Computed values

Q: What does r2SCAN+rVV10 give for PbMg₂I₆ (C2/m)?
A: The lowest ω_opt(Γ) (< 0 if imaginary) is 26.97 1/cm.

Task: estimate the r2SCAN with spin–orbit coupling result for holes in the valence band of Sb₄Te₃ (R3̄m) (remark: The undoped crystal's own electrons and holes change the coefficient by 10 μV/K or more up to 10²⁰ per cm³ at 300 K, up to 10²⁰ at 600 K and up to 10²⁰ at 900 K, and the second set's often at heavier doping and lower temperature too. Those values, of which some even have their sign reversed, hang on the overlap, and on giving electrons and holes the same relaxation time. r2SCAN can close a real gap. HSE06 gives these bands no gap).
Answer: thermopower S with 1e+18 carriers/cm³ at 300 K 61 uV/K, thermopower S with 1e+19 carriers/cm³ at 300 K 59 uV/K and thermopower S with 1e+20 carriers/cm³ at 300 K 39 uV/K

Task: estimate the r2SCAN result for ZrN (P6₃/mmc).
Answer: density ρ 7.25 g/cm³, decomposition energy (negative if stable) 59 meV/atom, cohesive energy 7.13 eV per atom and total density of states (TDOS) at EF 0.25 per eV per atom
In experiments on ZrN (Fm-3m), the density is 7.1 g/cm³. In experiments on ZrN (NaCl type, Fm-3m), the cohesive energy is 7.52 eV per atom.

Q: What does r2SCAN give for SrSiO₃ (Pna2₁)?
A: The bulk modulus divided by modulus of rigidity is 2.84, the longitudinal sound velocity vL is 5.39 km/s, the shear-wave speed cs is 2.64 km/s, the Debye sound velocity vD is 2.96 km/s, the θ_Debye is 342 K and the minimum lattice thermal conductivity κ_min is 0.89 W m⁻¹ K⁻¹.

Task: estimate the r2SCAN+rVV10 result for 2H-WS₂.
Answer: dE_g/dP -96.0 meV/GPa, calculated volume deformation potential of the band gap aV 3.98 eV, calculated aV (lowest direct gap) -0.70 eV and inverse volume compressibility 41.5 GPa
In experiments on it, the bulk modulus is 61 GPa.

Task: estimate the HISS result for a two-dimensional (2D) nanosheet of YI₃ (same cell size and shape as NpI₃).
Answer: calculated band gap 3.26 eV

Task: estimate the r2SCAN result for AuRh₂Sc₃ (P4/mmm).
Answer: ρ × λ (worst axis) 15.2 ×10⁻¹⁶ Ω m²

Task: estimate the r2SCAN with HSE06 band edges result for a V_As center in sperrylite (PtAs₂) (optimal growth conditions for forming the defect) (remark: further charges may be stable).
Answer: formation energy in the +3 charge state with the Fermi level at the valence band maximum 3.30 eV, formation energy in the 0 charge state with the Fermi level at the valence band maximum 2.48 eV and formation energy in the -1 charge state with the Fermi level at the valence band maximum 2.94 eV

Q: What does r2SCAN+rVV10 give for the tetragonal AgAlSe₂(110)/tetragonal AgInS₂(110) interface, lattice match 2 (remark: not checked against measurements)?
A: The VBM of AgAlSe₂ relative to AgInS₂ is -0.06 eV and the CBM of AgAlSe₂ relative to AgInS₂ is 0.93 eV.

Task: estimate the r2SCAN result for SrC6F (P-6m2).
Answer: magnetization M 0.00 μB/atom

Task: estimate the r2SCAN+rVV10 result for UH12C8O6 (P-1) (remark: without LO-TO splitting).
Answer: highest Γ-point phonon frequency 3095 1/cm

Q: What does r2SCAN give for Zr4FeCu3 (P4/mmm)?
A: The Fe magnetic moment is -1.86 μ_B.

Task: estimate the r2SCAN result for the 193Ir Mössbauer spectrum of IrMg₃ (P6₃/mmc).
Answer: Ir IS vs. Ir metal 1.05 mm/s

Task: estimate the PBEsol+U result for GaCuCl₄ (I4̄).
Answer: CBM effective mass 0.51 mₑ

Q: What does r2SCAN give for BiMo6Se8 (R-3)?
A: The electronic density of states N(EF) with SO coupling is 0.51 per eV per atom.

Task: estimate the r2SCAN result for CsCuFe2Se4 (Pma2).
Answer: bulk modulus B 20 GPa

Q: What does PET-MAD-S 1.6 (machine-learned potential) give for Zr8AgAuIn2 (C2/m) (+1% biaxial strain in the (001) plane) (remark: doubtful: it relaxed to a cell whose proportions differ from the given one's by over 8%)?
A: The lowest ω_opt(Γ) (< 0 if imaginary) is 55.87 1/cm.

Task: estimate the r2SCAN result for InZn₃Pt₄Ca₂ (P4̄m2).
Answer: first-neighbor distance r(Pt–Zn) 2.46 Å, first-neighbor distance r(Pt–In) 2.65 Å and first-neighbor distance r(Ca–Zn) 3.17 Å

Task: estimate the r2SCAN+rVV10 result for PbCsPS₄ (Pnma).
Answer: E_hull 0.0 meV/atom, cohesive energy 3.68 eV per atom, density ρ 4.30 g/cm³ and spin-orbit-corrected formation energy per atom -0.821 eV per atom

Task: estimate the r2SCAN result for Pb₅Ge₃Si₂ (R3m) (same cell size and shape as Sn₅Ge₃Si₂) (remark: doubtful).
Answer: density of electronic states g(E) within roughly 0.2 eV on either side of the Fermi level 0.382 states/eV per atom

Task: estimate the r2SCAN+rVV10 with HSE06 band edges result for a Se_Mo center in MoWSe₄ (Cmm2) (remark: further charges may be stable).
Answer: ZPL energy for electron capture by the 0 charge state 0.78 eV, dFC (electron capture, initial charge state 0) 0.16 eV, mean phonon energy ħω for electron capture at q = 0 11 meV, classical CC-diagram barrier to nonradiative electron trapping by a defect of charge 0 0.62 eV, photoluminescence peak energy for radiative recombination of a conduction-band electron with the defect in charge state 0 0.63 eV and full width at half maximum of the emission band at 300 K for electron capture at charge 0 0.21 eV

Task: estimate the r2SCAN with the coupling to phonons result for Sc2N (R-3m).
Answer: Sommerfeld coefficient γ (r2SCAN, SOC-corrected where applicable) 7.32 mJ/(mol K²)

Q: What does r2SCAN+rVV10 shifted to the HSE06 gap give for Sc2GeAt2 (R-3m)?
A: The RI (long-wavelength limit) is 3.44, the high-frequency dielectric constant ε∞ is 11.8, the index of refraction at 589 nm is 2.45, the Δn (long-wavelength limit) is 0.570, the birefringence at a wavelength of 589 nm is 1.700 and the direct absorption onset at α = 1 μm⁻¹ is 1.26 eV.

Task: estimate the r2SCAN result for In₃ZnAu₂Ca₂ (Cm).
Answer: density of states at the Fermi energy 0.36 per eV per atom

Q: What does r2SCAN+U give for Fe₂LiF₆ (P4₂nm)?
A: The bulk modulus B is 80 GPa.

Task: estimate the r2SCAN result for Rh₆PrGe₄ (P6̄m2).
Answer: unscreened Drude plasma energy 3.15 eV, minimum unscreened plasma energy over polarizations 2.90 eV, lowest volume plasmon energy Ep 18.38 eV, solar absorptivity of the opaque material 45 %, visible transmittance T_vis at a film thickness of 10 nm 22 % and hyperbolic bandwidth 0.00 eV

Task: estimate the r2SCAN result for Al₂AuCuSe₄ (I4̄2m).
Answer: shear modulus G 18.1 GPa, E 50.0 GPa, Poisson's ratio ν 0.38, density ρ 5.72 g/cm³, inverse volume compressibility 70.2 GPa and universal anisotropy index (5G_V/GR + KV/KR − 6) 0.43

Q: What does r2SCAN give for Cu₃VP₄O₁₆ (Pm)?
A: The elastic tensor component C44 is 47.1 GPa, the elastic tensor component C55 is 50.5 GPa, the elastic tensor component C66 is 22.3 GPa, the elastic tensor component C15 is 4.2 GPa, the elastic tensor component C25 is -1.0 GPa and the elastic tensor component C35 is 19.2 GPa.

Q: What does r2SCAN give for Ir₂Zr₂Mg (Immm)?
A: The elastic tensor component C11 is 221 GPa, the elastic tensor component C12 is 106 GPa, the elastic tensor component C13 is 128 GPa, the elastic tensor component C22 is 318 GPa, the elastic tensor component C23 is 95.5 GPa and the elastic tensor component C33 is 232 GPa.

Task: estimate the r2SCAN result for CrFeGeSe₄ (P4₁22).
Answer: calculated band gap 0.00 eV

Task: estimate the r2SCAN shifted to the HSE06 gap result for Ac₂AsH₂I (P3̄m1).
Answer: RI (long-wavelength limit) 2.66, high-frequency dielectric constant ε∞ 7.09, index of refraction at 589 nm 2.98, Δn (long-wavelength limit) 0.005, birefringence at a wavelength of 589 nm 0.026 and direct absorption onset at α = 1 μm⁻¹ 2.51 eV

Q: What does r2SCAN with HSE06 band edges give for the TiN/Si(111) metal-semiconductor junction (remark: this method failed a lab check: a barrier's change between two nitrides or other such compounds on Si or Ge)?
A: The electron Schottky barrier is 0.463 eV and the hole Schottky barrier is 0.656 eV.
When TiN on Si is measured, the Schottky barrier for electrons is 0.49 eV and the Schottky barrier for holes is 0.57 eV ((111) face, p-type, I-V).